Calculated properties

Gd3ReO8 (P21/c, monoclinic), 155Gd Mössbauer spectrum; r2SCAN; mean isomer shift against a source in SmPd3 0.56 mm/s